First-principles data

Task: estimate the r2SCAN result for Be2Ta3N4 [No. 194].
Answer: V/N 9.3 Å^3/atom

Task: estimate the r2SCAN result for HgTi(AsO4)2 [No. 12].
Answer: hole effective mass along the b axis 1.6 m₀, m*h (∥ [101]) 1.9 m₀ and m*h (9° off [10−1]) 5.6 m₀

Task: estimate the HSE06 result for the Cl interstitial (Cl_i) in a-Zr–O (33.3 at.% Zr and 66.7 at.% O) (mean over sites) (remark: this method missed its lab check; a learned potential made the glass).
Answer: vertical trap level above the valence band edge for q = 0 → -1 3.01 eV and EC − Et, vertical transition 0 → -1 2.20 eV

Q: What does optB88-vdW give for the Zr2FeSi2 (100) surface [No. 127] (12.3 Å film)?
A: The electronic density of states near the Fermi level (within about 0.2 eV) is 0.679 states/eV per atom.

Task: estimate the r2SCAN result for SrPt2Ge2 [No. 14].
Answer: formation energy -0.86 eV atom⁻¹

Q: What does r2SCAN give for Y3AgSiS7 [No. 173] (at 300 K)?
A: The κ_lat is 1.7 W m⁻¹ K⁻¹, the phonon thermal conductivity of the isotopically pure crystal is 1.8 W m⁻¹ K⁻¹, the lattice contribution to the thermal conductivity with 100 nm grains is 1.4 W m⁻¹ K⁻¹, the thermal diffusivity of the lattice is 0.96 mm²/s, the volumetric heat capacity at constant volume is 1.80 MJ/(m³ K) and the specific-heat-weighted anharmonic phonon linewidth in percent of frequency is 2.6.

Task: estimate the HSE06 result for scheelite-type YVO4 [No. 88].
Answer: theoretical minimum direct band gap 4.40 eV and theoretical band gap with SOC 4.39 eV
Measurements on YVO4 (I41/amd) find a band gap of 3.7 eV (phosphor host, Eu activated) and an optical gap of 4.0 eV (approximate absorption edge).

Q: What does r2SCAN give for CsRbPdF4 [No. 47]?
A: The nearest-neighbour Pd–F distance is 1.97 Å, the nearest-neighbour Rb–F distance is 2.92 Å and the nearest-neighbour Cs–F distance is 3.07 Å.

Task: estimate the r2SCAN result for ScO2 [C2/m].
Answer: shear modulus of elasticity 95.0 GPa, E-modulus 244 GPa, lateral contraction ratio ν 0.29, ρ 4.04 g/cm^3, modulus of hydrostatic compression 190 GPa and elastic anisotropy index Aᵁ 0.54

Q: What does r²SCAN+U give for BaCoP2O7 [P21/c]?
A: The E(VB) − E(VB−1) in the spin channel of the valence-band maximum is 0.00 eV.

Q: What does r²SCAN shifted to the HSE06 gap + SOC give for Hf2Ir2BiSb [No. 6]?
A: The n at 589 nm along the indicatrix axis 49° from the crystallographic c axis is 4.37, the refractive index nb at 589 nm is 4.39 and the principal refractive index at 589 nm (29° from a) is 4.43.

Q: What does r2SCAN give for TiSn2V2S6 [No. 12]?
A: The main component Vzz of the EFG tensor at Ti is -1.76 ×10²¹ V/m², the electric field gradient asymmetry η at the titanium nucleus is 0.38, the size of the Ti NMR quadrupolar coupling CQ is 10.5 MHz, the highest ν_NQR(Ti) is 2.22 MHz, the main component Vzz of the EFG tensor at Sn is -24.0 ×10²¹ V/m² and the electric field gradient asymmetry η at the tin nucleus is 0.20.

Q: What does HSE06 give for C on As's site in Be2SnGeAs4 [I-4]?
A: The (0/−) acceptor level above the valence band is 0.03 eV and the (0/−) acceptor level below the conduction band is 1.28 eV.

Q: What does r²SCAN+U give for RbLiNpBr6 [No. 163]?
A: The electric field gradient asymmetry η at the bromine nucleus is 0.60, the size of the Br NMR quadrupolar coupling CQ is 80.6 MHz and the highest ν_NQR(Br) is 42.7 MHz.

Q: What does r2SCAN give for Ca2Pt6AsP [Pmmn]?
A: The abs. cross section per particle volume (small sphere in water, 400–700 nm) is 20 μm²/μm³ and the abs. cross section per particle volume (small sphere in water, 700–1350 nm) is 6.2 μm²/μm³.

Q: What does r2SCAN give for WCo2Ni [No. 139]?
A: The abs. cross section per particle volume (small sphere in water, 400–700 nm) is 6.4 μm²/μm³ and the abs. cross section per particle volume (small sphere in water, 700–1350 nm) is 3.9 μm²/μm³.

Q: What does r²SCAN+rVV10 give for CsTlHgS2 [No. 13]?
A: The main component Vzz of the EFG tensor at S is 13.3 ×10²¹ V/m², the electric field gradient asymmetry η at the sulfur nucleus is 0.34, the size of the S NMR quadrupolar coupling CQ is 22.3 MHz and the highest ν_NQR(S) is 11.4 MHz.

Task: estimate the MACE-MPA-0 (machine-learned potential) result for AlNbO4 [No. 109].
Answer: lowest ω_opt(Γ) (< 0 if imaginary) 114.6 1/cm

Task: estimate the r2SCAN result for LaPtAl2Si [No. 107] (remark: metallic, and in good metals electrons carry most of the heat).
Answer: bulk/shear modulus ratio 1.65, longitudinal speed of sound 5.22 km s⁻¹, transverse sound velocity 3.02 km s⁻¹, Debye velocity 3.35 km s⁻¹, Debye temperature θD 371 K and minimum lattice thermal conductivity 0.86 W m⁻¹ K⁻¹

Q: What does r2SCAN give for AlVO4 [No. 63] (at 600 K)?
A: The third-order force as a percentage of the second-order force for classical thermal displacements is 18, the percentage of the inverse lifetime of heat-carrying phonons due to four-phonon collisions is 7 and the percentage contribution of tunneling to thermal conductivity is 7.

Task: estimate the r²SCAN+rVV10 with HSE06 band edges result for La3TaO7 (110) [Cmcm] deposited on InSe (0001) [R3m].
Answer: valence-band offset (La3TaO7 minus InSe) 0.190 eV and conduction-band offset (La3TaO7 minus InSe) 3.99 eV

Q: What does r²SCAN+U give for ZnIn2VO6 [No. 1] (at 600 K)?
A: The intragranular κ_lat along the a axis (grain size 100 nm) is 2.4 W m⁻¹ K⁻¹, the κL along b in a single 100 nm grain is 2.4 W m⁻¹ K⁻¹ and the lattice contribution to the thermal conductivity along c within one grain of size 100 nm is 2.3 W m⁻¹ K⁻¹.

Q: What does r²SCAN+rVV10 give for BaSrBr4 [No. 166]?
A: The main component Vzz of the EFG tensor at Ba is -0.24 ×10²¹ V/m², the electric field gradient asymmetry η at the barium nucleus is 0.00, the size of the Ba NMR quadrupolar coupling CQ is 1.36 MHz, the highest ν_NQR(Ba) is 0.680 MHz, the main component Vzz of the EFG tensor at Sr is -0.34 ×10²¹ V/m² and the electric field gradient asymmetry η at the strontium nucleus is 0.00.

Task: estimate the r²SCAN's bands fitted to HSE06's (with spin-orbit coupling) result for BiScTe3 [No. 15] (temperature: 600, bands: hse06, carriers: holes, doping: 19).
Answer: E_CBM − E_VBM of the bands used (HSE06+SOC) 0.62 eV